InAuAs2 in C2/m, neutral Au vacancy, 36-atom cell, from the pure elements by PBEsol => defect formation enthalpy ΔH_f 1.32 eV
RbLiGaI3 in P21/m by r2SCAN+rVV10 => electric field gradient V_zz at Rb 0.99 ×10²¹ V/m², (V_xx − V_yy)/V_zz at the Rb site 0.63, Rb NQCC (absolute value) 3.20 MHz, highest nuclear quadrupole resonance frequency of rubidium 1.70 MHz, electric field gradient V_zz at Li -0.039 ×10²¹ V/m², (V_xx − V_yy)/V_zz at the Li site 0.68
Al2(CN2)3 in #167 by HSE06 => calculated E_g^dir 4.25 eV, ρ_calc 2.46 g/cm³, energy above the convex hull of competing phases 134 meV atom⁻¹
CsNaTlPO4 in #82 by HSE06 => ρ_calc 5.266 g/cm³, mean nearest-neighbor separation 1.998 Å, unit cell dimension a 6.341 Å, c-axis length 7.140 Å, mean Cs-site bond distance (CN = 4) 3.026 Å
Mg8Pd intermetallic in #139 by r2SCAN => CIE L* 94, a* coordinate in CIELAB color space -1, CIELAB b* 0.00, chroma (C*_ab) 1
MgAlB4 in P6/mmm by r2SCAN => stiffness matrix element C11 567 GPa, stiffness matrix element C12 73.0 GPa, stiffness matrix element C13 -10.3 GPa, stiffness matrix element C33 409 GPa, stiffness matrix element C44 61.6 GPa
CrRu3Al2 in P-3m1, double counting: fixed, bands: r2scan, kelvin: 600 by r2SCAN+DMFT at 600 K with a fixed double counting => DMFT magnetic-ion character of the band-edge states (lesser of the two edge values, 0 if there is no gap or a broad band defines it) 0.00 %
Y3GeSe2 in #164 by r2SCAN => DOS at E_F 0.28 per eV per atom